ZrCoIrAl in F-43m by r²SCAN → imaginary part of the interband dielectric function at 0.5 eV 31, imaginary part of the interband dielectric function at 0.75 eV 29, imaginary part of the interband dielectric function at 1 eV 14, imaginary part of the interband dielectric function at 1.25 eV 11, imaginary part of the interband dielectric function at 1.5 eV 9.9, imaginary part of the interband dielectric function at 2 eV 13
In2RuCe in Cmcm, No. 63 by r²SCAN → imaginary part of the interband dielectric function at 3 eV 14, imaginary part of the interband dielectric function at 5 eV 10
Y8NTe3S3 in R-3m, No. 166 by r2SCAN+rVV10 → imaginary part of the interband dielectric function at 0.5 eV 33, imaginary part of the interband dielectric function at 0.75 eV 32, imaginary part of the interband dielectric function at 1 eV 26, imaginary part of the interband dielectric function at 1.25 eV 20, imaginary part of the interband dielectric function at 1.5 eV 16, imaginary part of the interband dielectric function at 2 eV 10
Zr3Cu2Zn in Fd-3m by r²SCAN → imaginary part of the interband dielectric function at 0.5 eV 90, imaginary part of the interband dielectric function at 0.75 eV 68, imaginary part of the interband dielectric function at 1 eV 49, imaginary part of the interband dielectric function at 1.25 eV 41, imaginary part of the interband dielectric function at 1.5 eV 32, imaginary part of the interband dielectric function at 2 eV 24
CaMgAu2Al2 in P-3m1 by r²SCAN → imaginary part of the interband dielectric function at 3 eV 15, imaginary part of the interband dielectric function at 5 eV 5.0
YAu3Ga3 in P21/m by r²SCAN → imaginary part of the interband dielectric function at 0.5 eV 85, imaginary part of the interband dielectric function at 0.75 eV 55, imaginary part of the interband dielectric function at 1 eV 47, imaginary part of the interband dielectric function at 1.25 eV 34, imaginary part of the interband dielectric function at 1.5 eV 25, imaginary part of the interband dielectric function at 2 eV 23
Au4InGe in C2/m by r²SCAN → imaginary part of the interband dielectric function at 0.5 eV 109, imaginary part of the interband dielectric function at 0.75 eV 68, imaginary part of the interband dielectric function at 1 eV 48, imaginary part of the interband dielectric function at 1.25 eV 45, imaginary part of the interband dielectric function at 1.5 eV 34, imaginary part of the interband dielectric function at 2 eV 21
ZnCu2Ca in P63/mmc, No. 194 by r²SCAN → imaginary part of the interband dielectric function at 0.5 eV 70, imaginary part of the interband dielectric function at 0.75 eV 22, imaginary part of the interband dielectric function at 1 eV 21, imaginary part of the interband dielectric function at 1.25 eV 8.2, imaginary part of the interband dielectric function at 1.5 eV 4.6, imaginary part of the interband dielectric function at 2 eV 2.7
Pt6Mg8Sb in R-3, No. 148 by r²SCAN → imaginary part of the interband dielectric function at 3 eV 8.8, imaginary part of the interband dielectric function at 5 eV 4.5
PtRuScY in F-43m, No. 216 by r²SCAN → imaginary part of the interband dielectric function at 3 eV 10, imaginary part of the interband dielectric function at 5 eV 8.6
Nb6AuAl in Pm-3 by r²SCAN → imaginary part of the interband dielectric function at 0.5 eV 104, imaginary part of the interband dielectric function at 0.75 eV 67, imaginary part of the interband dielectric function at 1 eV 64, imaginary part of the interband dielectric function at 1.25 eV 50, imaginary part of the interband dielectric function at 1.5 eV 37, imaginary part of the interband dielectric function at 2 eV 28
SnInIrBa in R3m, No. 160 by r²SCAN → imaginary part of the interband dielectric function at 0.5 eV 21, imaginary part of the interband dielectric function at 0.75 eV 13, imaginary part of the interband dielectric function at 1 eV 21, imaginary part of the interband dielectric function at 1.25 eV 30, imaginary part of the interband dielectric function at 1.5 eV 19, imaginary part of the interband dielectric function at 2 eV 11